[r²SCAN with spin–orbit coupling] AsO6SrTa in P312: spin splitting ΔEVB = 29 meV, linear spin-splitting coefficient for holes = 0.13 eV Å, energy separation of the spin-split conduction bands = 0.00 meV, conduction-band spin-splitting coefficient α = 0.06 eV Å
[r²SCAN+rVV10] AgCl6Cs2Y in Fm-3m: elastic stiffness constant C11 = 51.5 GPa, elastic stiffness constant C12 = 21.6 GPa, elastic stiffness constant C44 = 10.2 GPa
[HISS] C10H10F4N2Pt in C2/m: me* = 1.26 m₀
[r2SCAN] NdZnSbO in P4/nmm: pressure shift rate of the highest-frequency vibrational mode = 6.0 cm-1/GPa, Gruneisen parameter of the highest phonon mode = 0.92, minimum Grüneisen coefficient of vibrational modes with wavenumbers of at least 50 cm-1 = 0.64, bulk modulus = 68 GPa
[r2SCAN] O3SeY3 in R-3: square root of the per-axis mean-square displacement (MSD) of Y at 298 K = 0.069 angstrom, square root of the per-axis mean-square displacement (MSD) of O at 298 K = 0.078 angstrom, square root of the per-axis mean-square displacement (MSD) of Se at 298 K = 0.075 angstrom
[r2SCAN] Mo2Nb6Ta in C2/m (remark: metallic, and in good metals electrons carry most of the heat): Pugh ratio (K/G) = 4.68, compressional wave velocity = 5.05 km s⁻¹, transverse sound velocity = 2.06 km s⁻¹, average acoustic velocity = 2.33 km s⁻¹, TD = 268 K, glass limit of κ_lat = 0.76 W m⁻¹ K⁻¹
[r2SCAN] TaNb2VN4 in Pmm2, at 9 GPa: computed bandgap = 0.00 eV
[r2SCAN] Ca2TiSn2O8 in C2/m: m*_DOS (electrons) = 0.80 m₀, 300 K effective density of conduction-band states NC = 1.8e+19 cm⁻³, energy distance from the lowest conduction band to the next = 0.70 eV, hole effective mass mp* = 3.1 m₀, hole DOS effective mass = 6.0 m₀, effective density of states for holes at T = 300 K = 3.7e+20 cm⁻³
[r²SCAN with spin–orbit coupling] Y2Ag2TeSe3 in Cm, electrons: (PF/τ)_max (300 K, abs(S) ≥ 100 μV/K) = 3.7 ×10¹⁰ W/(m K² s), (PF/τ)_max (600 K, abs(S) ≥ 100 μV/K) = 14 ×10¹⁰ W/(m K² s)
[PBEsol] GaRuZr in P-62m: lowest zone-centre optic mode frequency (negative when imaginary) = 105.4 cm⁻¹, phonon-limited basal-plane resistivity at 300 K = 85.37 uOhm cm, c-axis ρe-ph at 300 K = 52.88 uOhm cm, EPC constant λ = 0.289, electronic mean free path at T = 300 K = 6.055 nm
[r²SCAN+rVV10] Bi5La4Y in I4/m: wavelength of the reflectance dip = 660 nm, dip reflectance = 38 %
[HSE06] B4CrTb in Pbam (remark: 4f levels left out): computed bandgap = 0.00 eV
[r2SCAN] BFe3Ga in C2/m: occupation n_3d per Fe atom = 6.7, Fe 3d-band center vs. EF (occupied states) = -2.93 eV, occupation n_4s per Ga atom = 1.2, Ga 4s-band center vs. EF (occupied states) = -7.13 eV, occupation n_4p per Ga atom = 2.5, Ga 4p-band center vs. EF (occupied states) = -4.13 eV
[r²SCAN+rVV10 with HSE06 band edges] orthorhombic SrHfO3(001)/cuprite Cu2O(110) heterointerface: ΔEv (SrHfO3 relative to Cu2O) = -2.43 eV, ΔEc (SrHfO3 relative to Cu2O) = 1.36 eV
[r2SCAN] Th2SbN2 in I4/mmm: G-modulus = 37.3 GPa, Young's modulus E = 96.2 GPa, Poisson's ratio σ = 0.29, crystal density = 8.94 g/cm³, modulus of hydrostatic compression = 73.5 GPa, universal anisotropy = 1.7 [expt.: density 9.17 g/cm³ (U2N2Sb type, X-ray density)]
[r²SCAN+U+rVV10] Cs2VBr5Cl in Fmm2: m*_DOS (electrons) = 1.4 m₀, 300 K effective density of conduction-band states NC = 4.4e+19 cm⁻³, energy distance to the next-lowest conduction band with the same spin orientation = 0.17 eV, ΔE from CBM to opposite-spin CBM = 0.92 eV, hole effective mass mp* = 1.5 m₀, hole DOS effective mass = 2.7 m₀
[HSE06] O5PSrV in C2/c: computed bandgap = 2.32 eV
[PBEsol] Cs12Na4Pb15Sb in Cm: computed highest occupied to lowest unoccupied eigenvalue gap = 0.000 eV
[r2SCAN] Ni2YZr in P21/m: G-modulus = 30.2 GPa, Young's modulus E = 82.7 GPa
[r2SCAN] amorphous Si65Y27Al8 oxynitride with 20% N (remark: a learned potential made the glass): static dielectric constant = 9.35
[r2SCAN] Mg2MnTi3S8 in R-3m, (0001) surface, ending in half a plane of Mn over Mg: surface energy = 0.45 J/m²
[r2SCAN] HfV2Ga4 in I4/mmm: bulk modulus B0 = 129 GPa
[r2SCAN] strontium orthogermanate (Sr2GeO4) in I4/mmm, at 600 K: 50% thermal conductivity accumulation frequency = 79 cm⁻¹, 90% thermal conductivity accumulation frequency = 340 cm⁻¹
[HSE06] BeF4V in Cmcm: magnitude of the largest V magnetic moment within atomic spheres = 2.27 Bohr magnetons
[r²SCAN+rVV10 with HSE06 band edges] C22H8F8 in P-1, point defect v_C, site 2i at 0.37 0.57 0.68: no. of unpaired electrons for defect charge 0 = 0.00, no. of unpaired electrons for defect charge -1 = 1, no. of unpaired electrons for defect charge -2 = 0.00
[rev-vdW-DF2] Tl3CuNb2Se12 in P21/c: formation energy from the elements = -0.45 eV atom⁻¹
[r²SCAN+rVV10 with HSE06 band edges] Al2Sb6Sr5 in Pnma, point defect v_Sb, site 4c at 0.5 0.25 0.91, in the growth that favours it most: formation energy at the VBM for charge state +2 = 1.27 eV, formation energy at the VBM for charge state +1 = 0.76 eV, formation energy at the VBM for charge state -1 = 3.05 eV
[r2SCAN] rock-salt magnesium monoxide, He_i diffusion, neutral charge state (remark: this method missed its lab check): migration energy Em for 3D transport = 0.79 eV
[r²SCAN+rVV10] BaHfSe3 in C2/c: ⟨q_Bader⟩(Ba) = 1.53 e, ⟨q_Bader⟩(Hf) = 2.05 e, ⟨q_Bader⟩(Se) = -1.19 e
[r2SCAN] C3Hf4P in R-3m: interband part of Im ε(ω) at a photon energy of 3 eV = 12, interband part of Im ε(ω) at a photon energy of 5 eV = 10
[r²SCAN+rVV10] AlBaBi2Li in I-4m2: energy above hull (E_hull) = 0.0 meV per atom, cohesive energy = 3.22 eV atom⁻¹, crystal density = 6.65 g/cm³, formation energy E_f calculated with spin–orbit coupling (SOC) = -0.657 eV atom⁻¹
[r²SCAN+rVV10] Mg3O(OH)4 in P-3m1: valence-band separation Ev1 − Ev2 = 0.00 eV